DFT results

At the r2SCAN+U level, Cr4O7 [P-1] shows a Js of 1.09 T and a spin polarisation at the Fermi level of 100 %.